Calculated properties

1. In5P2As2Sb [R3m]: DFT-PBEsol unit cell volume (hexagonal axes) 848.6 Å³, number of formula units Z 3
2. trigonal Mg$_{5}$CaAs$_{4}$ [P$\bar{3}$m1]: DFT (LDA) unit cell volume 212.2 Å³, number of formula units Z 1, volume per atom 21.22 Å³
3. monoclinic VTaO$_{4}$ [C2/m]: r2SCAN+U unit cell volume (Z = 4) 307.2 Å³
4. orthorhombic Li$_{2}$CsSb [Pmmn]: r2SCAN+rVV10 unit cell volume 250.6 Å³, number of formula units Z 2
5. cubic AlZnLi$_{2}$ [Fm$\bar{3}$m]: DFT-PBEsol unit cell volume (Z = 4) 231.1 Å³
6. silver (Ag): SCC-DFTB (tight binding) unit cell volume 77.06 Å³, number of atoms in the cell 4
7. monoclinic AlGa$_{4}$Ir$_{4}$B [C2/m]: DFT-r2SCAN unit cell volume 290.8 Å³, number of atoms in the cell 20
8. tetragonal Bi$_{2}$Pd$_{5}$Y [I4/mmm]: DFT-r2SCAN unit cell volume (16 atoms) 344.2 Å³